First-principles data

With r²SCAN+rVV10, we obtain for magnesium dibromide (MgBr2) in Ibam a mean atomic volume of 31.6 Å³/atom.
Calculations on MnRh2Se4 in Cm with r²SCAN+rVV10 yield a mean atomic volume of 18.5 Å³/atom.